We ran LDA on Ru5Mo (P-6m2) and found that its electronic density of states near the Fermi level (within about 0.2 eV) is 0.907 states/eV per atom.

When NbTiCN (R3m) is calculated with vdW-DF, the electronic density of states near the Fermi level (within about 0.2 eV) is 0.379 states/eV per atom.

We ran GGA-PBE on V2C (P-3m1) and found that its electronic density of states near the Fermi level (within about 0.2 eV) is 0.529 states/eV per atom and its mean Fermi speed is 2.066 10⁵ m/s.

When φ-In2Ag is calculated with GGA-PBEsol, the electronic density of states near the Fermi level (within about 0.2 eV) is 0.390 states/eV per atom.

When CuRuWTi (P4mm) is calculated with r²SCAN, the electronic density of states near the Fermi level (within about 0.2 eV) is 0.393 states/eV per atom, the mean Fermi speed is 4.096 10⁵ m/s, the direction-averaged ωp is 3.639 eV, the basal-plane Drude plasma energy ħω_p is 4.165 eV, the bare c-axis plasma frequency ωp,c is 2.243 eV and the orientation-averaged ρλ product is 17.15 10⁻¹⁶ Ω m².

We ran GGA-PBEsol on ZrAgCuAl (P4mm) (on the lattice of TiAgCuAl) and found that its electronic density of states near the Fermi level (within about 0.2 eV) is 0.612 states/eV per atom, its mean Fermi speed is 4.639 10⁵ m/s, its direction-averaged ωp is 5.558 eV, its basal-plane Drude plasma energy ħω_p is 6.062 eV, its bare c-axis plasma frequency ωp,c is 4.379 eV and its orientation-averaged ρλ product is 9.105 10⁻¹⁶ Ω m².

We ran PBE+D3(BJ) on CuCdP (P63/mmc) and found that its electronic density of states near the Fermi level (within about 0.2 eV) is 0.272 states/eV per atom.

We ran GGA-PBE on CuIrW2 (Pmm2) (on the lattice of W2IrPt) and found that its electronic density of states near the Fermi level (within about 0.2 eV) is 0.666 states/eV per atom and its mean Fermi speed is 3.892 10⁵ m/s.

When TaWCSi (Pmm2) is calculated with GGA-PBE, the electronic density of states near the Fermi level (within about 0.2 eV) is 0.425 states/eV per atom and the mean Fermi speed is 3.965 10⁵ m/s.

We ran r²SCAN on ZrTe (P-6m2) (+1.2% uniaxial strain along [0001]) (remark: doubtful) and found that its electronic density of states near the Fermi level (within about 0.2 eV) is 0.141 states/eV per atom.

We ran GGA-PBEsol on VSb2 (I4/mcm) and found that its electronic density of states near the Fermi level (within about 0.2 eV) is 0.835 states/eV per atom, its direction-averaged ωp is 3.231 eV, its basal-plane Drude plasma energy ħω_p is 3.033 eV, its bare c-axis plasma frequency ωp,c is 3.594 eV, its orientation-averaged ρλ product is 14.98 10⁻¹⁶ Ω m² and its in-plane ρλ product is 17.32 10⁻¹⁶ Ω m².

When bcc K (-2% uniaxial strain along [110]) is calculated with GGA-PBE, the electronic density of states near the Fermi level (within about 0.2 eV) is 0.740 states/eV per atom and the mean Fermi speed is 8.325 10⁵ m/s.

When NiIr3 (P-6m2) is calculated with GGA-PBEsol, the electronic density of states near the Fermi level (within about 0.2 eV) is 1.378 states/eV per atom, the mean Fermi speed is 3.400 10⁵ m/s, the Voigt–Reuss–Hill shear modulus is 135.3 GPa, the Young's modulus (Voigt–Reuss–Hill average) is 358.8 GPa, the elastic modulus C11 is 586.8 GPa and the elastic modulus C12 is 229.2 GPa.

We ran GGA-PBEsol on Al3Hf (Pm-3m) (on the lattice of HfIr3) and found that its electronic density of states near the Fermi level (within about 0.2 eV) is 0.413 states/eV per atom.

When Ge3C2 (Imm2) is calculated with LDA, the electronic density of states near the Fermi level (within about 0.2 eV) is 0.145 states/eV per atom.

We ran GGA-PBEsol on C15 HfZn2 (Fd-3m) and found that its electronic density of states near the Fermi level (within about 0.2 eV) is 1.124 states/eV per atom, its direction-averaged ωp is 3.936 eV and its orientation-averaged ρλ product is 9.342 10⁻¹⁶ Ω m².